Computed values

Compound	Space group	Method	Result
Au5Pd5Ca2	Pmmm, no. 47	DFT-r2SCAN	first-neighbor distance r(Pd–Pd) 2.70 Å; Pd–Au nearest-neighbor distance 2.73 Å; Ca–Au nearest-neighbor distance 3.07 Å
AmAg5Ra2S6	C2/m, no. 12	DFT-r2SCAN	Ag–S nearest-neighbor distance 2.40 Å; Am–S nearest-neighbor distance 2.83 Å; Ra–S nearest-neighbor distance 3.26 Å
Ga3Pt5La2	Ibam, no. 72	DFT-r2SCAN	Pt–Ga nearest-neighbor distance 2.45 Å; La–Pt nearest-neighbor distance 3.16 Å
In3Pt2PdMg3	P-62m, no. 189	DFT-r2SCAN	Pd–In nearest-neighbor distance 2.72 Å; Pt–In nearest-neighbor distance 2.75 Å; Mg–Pt nearest-neighbor distance 2.89 Å